- PdCu4 intermetallic (P42/m, No. 84): r2SCAN meta-GGA formation energy -0.07 eV/atom
- Sr2SiGeO6 (P4/mmm, No. 123), superlattice, 1/1 stacking: DFT-LDA formation energy -2.89 eV/atom
- tantalum cobalt boride (Ta2Co6B) (Fm-3m, No. 225): revTPSS formation energy -0.33 eV/atom
- Sc5CO5 (C2/m): r2SCAN meta-GGA formation energy -3.09 eV/atom
- InPS4 (I-4): DFT (PBE) formation energy -0.38 eV/atom
- LaxCa1−xMg2Ni9 (x = 0.5) (R-3m, No. 166), randomly mixed alloy: r2SCAN meta-GGA formation energy -0.16 eV/atom
- KRb3Cl4F4 (Amm2, No. 38): r2SCAN meta-GGA formation energy -2.00 eV/atom
- Ag5H4F (C2/m, No. 12): HSE06 hybrid DFT (remark: doubtful: it includes the strain energy of another functional's geometry) formation energy 0.01 eV/atom
- Pt2In2O7 (Fd-3m): r2SCAN meta-GGA formation energy -1.29 eV/atom
- NbPtMo2S8 (P-6m2): r2SCAN+D3(BJ) formation energy -0.79 eV/atom
- LiAgSn2Se4 (Fmm2): r2SCAN+rVV10 formation energy -0.52 eV/atom
- Sr2AmSbO6 (P21/c, No. 14): r2SCAN meta-GGA formation energy -2.73 eV/atom